Calculated properties

According to r2SCAN, Li2Sm2Ge3 (010) (space group Cmcm) (top layer 2 Li, then Ge) has a work function of 3.20 eV. According to r2SCAN, Cu2BS3 (110) (space group Cc) (top layer CuS, then CuS and S) has a work function of 5.36 eV.